1. NASICON-type NaHf$_{2}$(AsO$_{4}$)$_{3}$: DFT (r2SCAN) electron effective mass m* 0.56 m_e
2. SrSc$_{2}$O$_{4}$ (space group Cmcm), holes: HSE06 + SOC (PF/τ)_max (300 K) 17 ×10¹⁰ W/(m K² s), (PF/τ)_max (600 K) 32 ×10¹⁰ W/(m K² s), (PF/τ)_max (900 K) 39 ×10¹⁰ W/(m K² s)
3. V$_{2}$O$_{2}$F$_{3}$ (space group P-1): r2SCAN+U n(V 3d) per atom summed over filled states 2.9, V 3d-band center vs. VBM (occupied states) -3.25 eV, n(O 2p) per atom summed over filled states 4.9, O 2p-band center vs. VBM (occupied states) -4.37 eV, n(F 2p) per atom summed over filled states 5.6, F 2p-band center vs. VBM (occupied states) -5.11 eV
4. La$_{2}$Pd$_{2}$In(100) (space group P4/mbm), 3.9 Å film: r2SCAN+SOC WF 2.54 eV